Calculated properties

Compound	Space group	Theory	Result
NaNbO₃	Pm3̄m, no. 221	GGA-PBEsol	cell volume 61.36 Å³; number of formula units Z 1
LaNi₄B	P6/mmm, no. 191	GGA-PBE	cell volume V (Z = 2) 158.5 Å³